monoclinic Ag2PdCr2S6 (C2/m, no. 12); r2SCAN and HSE06; wavenumber of the most intense infrared band 333 1/cm; absolute infrared intensity of the most intense band 633 km/mol; total infrared absorption intensity 1587 km/mol; highest polar longitudinal optical phonon frequency 395 1/cm
Ca2CrTaO6 (P21/c); r2SCAN+U and HSE06; wavenumber of the most intense infrared band 573 1/cm; absolute infrared intensity of the most intense band 1450 km/mol; total infrared absorption intensity 11877 km/mol; highest polar longitudinal optical phonon frequency 783 1/cm
InSe (Pnnm); r2SCAN+rVV10 and r2SCAN; wavenumber of the most intense infrared band 146 1/cm; absolute infrared intensity of the most intense band 189 km/mol; total infrared absorption intensity 501 km/mol; highest polar longitudinal optical phonon frequency 205 1/cm